When the (100) surface of rock-salt TaC [Fm-3m] is calculated with DFT (r2SCAN), the H2 adsorption energy ΔE_ads in the molecular state from r2SCAN is -0.09 eV.